{"compound": "L12 TiRh₃", "method": "DFT (r2SCAN)", "average self-force constant of Ti [N/m]": 108, "average self-force constant of Rh [N/m]": 183}
{"compound": "hexagonal PdO₂", "space_group": "P6₃mc", "method": "r2SCAN+rVV10", "average self-force constant of Pd [N/m]": 596, "average self-force constant of O [N/m]": 251}
{"compound": "Y3InO6", "space_group": "Cmc21", "method": "DFT (r2SCAN)", "average self-force constant of Y [N/m]": 232, "average self-force constant of In [N/m]": 298, "average self-force constant of O [N/m]": 170}
{"compound": "orthorhombic Sr₂SnO₄", "space_group": "Pbam", "method": "DFT (r2SCAN)", "average self-force constant of Sr [N/m]": 147, "average self-force constant of Sn [N/m]": 359, "average self-force constant of O [N/m]": 155}
{"compound": "Sr5(AsO4)3Cl", "space_group": "P63/m", "method": "DFT (r2SCAN)", "average self-force constant of Sr [N/m]": 107, "average self-force constant of As [N/m]": 815, "average self-force constant of O [N/m]": 245, "average self-force constant of Cl [N/m]": 50}
{"compound": "Y3TaO7", "space_group": "C2221", "method": "DFT (r2SCAN)", "average self-force constant of Y [N/m]": 215, "average self-force constant of Ta [N/m]": 505, "average self-force constant of O [N/m]": 199}
{"compound": "trigonal Pb₃Zn₃(TeO₆)(PO₄)₂", "space_group": "P321", "method": "DFT (r2SCAN)", "average self-force constant of Pb [N/m]": 95, "average self-force constant of Zn [N/m]": 182, "average self-force constant of P [N/m]": 960, "average self-force constant of Te [N/m]": 753, "average self-force constant of O [N/m]": 278}
{"compound": "cubic Sr₂OsH₆", "space_group": "Fm3̄m", "method": "DFT (r2SCAN)", "average self-force constant of Sr [N/m]": 89, "average self-force constant of Os [N/m]": 487, "average self-force constant of H [N/m]": 84}
{"compound": "cubic TaMnFeGe", "space_group": "F4̄3m", "method": "DFT (r2SCAN)", "average self-force constant of Ta [N/m]": 290, "average self-force constant of Mn [N/m]": 247, "average self-force constant of Fe [N/m]": 213, "average self-force constant of Ge [N/m]": 180}
{"compound": "wurtzite CdO", "method": "DFT (r2SCAN)", "average self-force constant of Cd [N/m]": 144, "average self-force constant of O [N/m]": 149}
{"compound": "orthorhombic KCaVO₄", "space_group": "Cmcm", "method": "DFT (r2SCAN)", "average self-force constant of K [N/m]": 65, "average self-force constant of Ca [N/m]": 105, "average self-force constant of V [N/m]": 818, "average self-force constant of O [N/m]": 226}
{"compound": "SrLa3Mn3CrO12", "space_group": "R3", "method": "r2SCAN+U", "average self-force constant of Sr [N/m]": 111, "average self-force constant of La [N/m]": 161, "average self-force constant of Mn [N/m]": 363, "average self-force constant of Cr [N/m]": 353, "average self-force constant of O [N/m]": 157}
{"compound": "rhombohedral Sc₅Ti₃N₈", "space_group": "R3̄m", "method": "DFT (r2SCAN)", "average self-force constant of Sc [N/m]": 254, "average self-force constant of Ti [N/m]": 197, "average self-force constant of N [N/m]": 215}
{"compound": "Ba5B4O10F2", "space_group": "C2/c", "method": "DFT (r2SCAN)", "average self-force constant of Ba [N/m]": 105, "average self-force constant of B [N/m]": 615, "average self-force constant of O [N/m]": 310, "average self-force constant of F [N/m]": 58}
{"compound": "CaAs2O6", "space_group": "P-31m", "method": "DFT (r2SCAN)", "average self-force constant of Ca [N/m]": 116, "average self-force constant of As [N/m]": 608, "average self-force constant of O [N/m]": 282}
{"compound": "cubic Fe₂HfGe", "space_group": "Fm3̄m", "method": "DFT (r2SCAN)", "average self-force constant of Fe [N/m]": 200, "average self-force constant of Hf [N/m]": 282, "average self-force constant of Ge [N/m]": 163}
{"compound": "orthorhombic CsErZnTe₃", "space_group": "Cmcm", "method": "r2SCAN+rVV10", "average self-force constant of Cs [N/m]": 26, "average self-force constant of Er [N/m]": 98, "average self-force constant of Zn [N/m]": 75, "average self-force constant of Te [N/m]": 88}
{"compound": "Rb2Si4O9", "space_group": "P63/m", "method": "DFT (r2SCAN)", "average self-force constant of Rb [N/m]": 51, "average self-force constant of Si [N/m]": 682, "average self-force constant of O [N/m]": 360}
{"compound": "fibrous red P", "method": "r2SCAN+rVV10", "average self-force constant of P [N/m]": 193}
{"compound": "γ-Bi₂WO₆", "method": "DFT (r2SCAN)", "average self-force constant of Bi [N/m]": 186, "average self-force constant of W [N/m]": 753, "average self-force constant of O [N/m]": 209}
{"compound": "epsilon-InSe", "space_group": "P-6m2", "method": "r2SCAN+rVV10", "average self-force constant of In [N/m]": 127, "average self-force constant of Se [N/m]": 113}
{"compound": "hexagonal Sr₃SbN", "space_group": "P6₃/mmc", "method": "r2SCAN+rVV10", "average self-force constant of Sr [N/m]": 89, "average self-force constant of Sb [N/m]": 48, "average self-force constant of N [N/m]": 129}
{"compound": "hexagonal La₃NiGaS₇", "space_group": "P6₃", "method": "DFT (r2SCAN)", "average self-force constant of La [N/m]": 115, "average self-force constant of Ni [N/m]": 76, "average self-force constant of Ga [N/m]": 192, "average self-force constant of S [N/m]": 109}
{"compound": "monoclinic Cu₂B₂Se₃S", "space_group": "C2", "method": "DFT (r2SCAN)", "average self-force constant of Cu [N/m]": 82, "average self-force constant of B [N/m]": 189, "average self-force constant of Se [N/m]": 204, "average self-force constant of S [N/m]": 221}
{"compound": "rhombohedral Ni₂FeNbO₆", "space_group": "R3", "method": "r2SCAN+U", "average self-force constant of Ni [N/m]": 193, "average self-force constant of Fe [N/m]": 238, "average self-force constant of Nb [N/m]": 442, "average self-force constant of O [N/m]": 207}
{"compound": "AlWO4", "space_group": "Cmmm", "method": "r2SCAN+U", "average self-force constant of Al [N/m]": 271, "average self-force constant of W [N/m]": 535, "average self-force constant of O [N/m]": 272}
{"compound": "crednerite (CuMnO₂)", "method": "r2SCAN+U", "average self-force constant of Cu [N/m]": 174, "average self-force constant of Mn [N/m]": 303, "average self-force constant of O [N/m]": 227}
{"compound": "monoclinic Sr₄BiO₇", "space_group": "P2₁", "method": "DFT (r2SCAN)", "average self-force constant of Sr [N/m]": 114, "average self-force constant of Bi [N/m]": 482, "average self-force constant of O [N/m]": 125}
{"compound": "CoSb2O4", "space_group": "P42/m", "method": "r2SCAN+U", "average self-force constant of Co [N/m]": 178, "average self-force constant of Sb [N/m]": 327, "average self-force constant of O [N/m]": 196}
{"compound": "Sr3CaSn4O12", "space_group": "Pm", "method": "DFT (r2SCAN)", "average self-force constant of Sr [N/m]": 126, "average self-force constant of Ca [N/m]": 97, "average self-force constant of Sn [N/m]": 425, "average self-force constant of O [N/m]": 185}
{"compound": "SrAg6O4", "space_group": "Pnna", "method": "DFT (r2SCAN)", "average self-force constant of Ag [N/m]": 116, "average self-force constant of Sr [N/m]": 107, "average self-force constant of O [N/m]": 143}